DFT results

compound; symmetry; theory; result
trigonal TlGaSSe; P3m1, trigonal; PBE+D3(BJ); "unit cell volume 204.6 Å³; number of formula units Z 2; volume per atom 25.58 Å³"
Ca3Se2Te; P-3m1; LDA; "unit-cell volume 157.1 Å³; number of atoms in the cell 6; volume per atom 26.19 Å³"
orthorhombic Pb2YF7; Immm, orthorhombic; PBE; "cell volume (Z = 2) 298.6 Å³; volume per atom 14.93 Å³"
orthorhombic FeZr2O5; Cmcm, orthorhombic; PBE+U; cell volume V (Z = 4) 449.9 Å³
orthorhombic Y2CdGe2; Cmmm, orthorhombic; r2SCAN; "volume of the conventional unit cell 229.9 Å³; number of atoms in the cell 10"
trigonal In2BP2As; P3m1, trigonal; r2SCAN; "unit-cell volume 131.0 Å³; number of formula units Z 1; volume per atom 21.83 Å³"
monoclinic Ba2GeO3; P21/c, monoclinic; r2SCAN; "unit cell volume 460.3 Å³; number of formula units Z 4; volume per atom 19.18 Å³"
orthorhombic TiF2Br2; Cmmm, orthorhombic; MACE-MPA-0+D3(BJ) (machine-learned potential); cell volume (10 atoms) 252.2 Å³
Pb2H2O2ClBr; P3m1; r2SCAN+SOC; "unit cell volume (8 atoms) 155.9 Å³; volume per atom 19.49 Å³"
trigonal BiIn3Te2; P3m1, trigonal; r2SCAN+rVV10; conventional cell volume (Z = 1) 219.3 Å³
tetragonal Au5Ag4; I4/mmm, tetragonal; r2SCAN+D4; "volume of the conventional unit cell 308.9 Å³; number of formula units Z 2"
AuCu5; P-62m; HISS; "unit cell volume 78.12 Å³; number of atoms in the cell 6"
orthorhombic TiCoGe; Pnma, orthorhombic; PET-OMat-S (machine-learned potential); "unit cell volume 166.6 Å³; number of atoms in the cell 12"
rhombohedral AsSbSeTe2; R3m, rhombohedral; MACE-MPA-0+D3(BJ) (machine-learned potential); "unit cell volume (hexagonal axes) 417.4 Å³; number of atoms in the cell 15"
trigonal BaSr2Ti3O9; P-3m1, trigonal; rigid-ion Morse (force field); "cell volume V (15 atoms) 184.9 Å³; volume per atom 12.33 Å³"
monoclinic BiAuO(SO4); C2/m, monoclinic; r2SCAN+rVV10; cell volume (Z = 20) 2531 Å³
zircon-type ScPO4; I41/amd; LDA; cell volume V (24 atoms) 243.2 Å³
rhombohedral ZnIrBr6; R-3, rhombohedral; PBEsol; cell volume (hexagonal axes, Z = 3) 581.6 Å³
monoclinic Ta2Ru2SiGe; Pm, monoclinic; HSE06; "unit cell volume 89.97 Å³; number of formula units Z 1; volume per atom 14.99 Å³"
monoclinic Ba3ZnSi2; P21/c, monoclinic; r2SCAN; "unit cell volume (Z = 4) 904.1 Å³; volume per atom 37.67 Å³"
tetragonal NaInF4; I41/amd, tetragonal; HSE06; unit cell volume (Z = 4) 291.1 Å³
orthorhombic GaO; Imm2, orthorhombic; r2SCAN; "volume of the conventional unit cell 122.6 Å³; number of formula units Z 4"
trigonal SnZr2S3Se3; P3m1, trigonal; LDA; volume of the unit cell (Z = 1) 202.4 Å³
tetragonal V2AuAl; I4/mmm, tetragonal; PET-MAD-S 1.6 (machine-learned potential); conventional cell volume (8 atoms) 114.6 Å³
orthorhombic Rb2PtAs2; Cmcm, orthorhombic; PET-OMat-S (machine-learned potential); "unit cell volume (Z = 4) 651.2 Å³; volume per atom 32.56 Å³"
Cu2OSe; P-4m2; PET-OMat-S (machine-learned potential); "cell volume V 61.45 Å³; number of atoms in the cell 4; volume per atom 15.36 Å³"
Te3As4; R-3m; SCAN+rVV10; "cell volume V (hexagonal axes) 521.9 Å³; number of atoms in the cell 21"
tetragonal Mg3Pd12Sn; P4/mmm, tetragonal; r2SCAN; "unit cell volume 246.6 Å³; number of formula units Z 1; volume per atom 15.41 Å³"
Mo4S7Se; P3m1; SevenNet-l3i5+D3(BJ) (machine-learned potential); "unit cell volume 212.3 Å³; number of formula units Z 1"
monoclinic Cs2KAg3C6; C2/m, monoclinic; mBEEF; unit cell volume (24 atoms) 698.6 Å³
rhombohedral Sc6WO12; R-3, rhombohedral; MS1; "unit-cell volume (hexagonal axes) 661.1 Å³; number of atoms in the cell 57"
orthorhombic Cs2Sn2Br4ClI; Amm2, orthorhombic; LDA; "unit cell volume 731.3 Å³; number of formula units Z 2; volume per atom 36.56 Å³"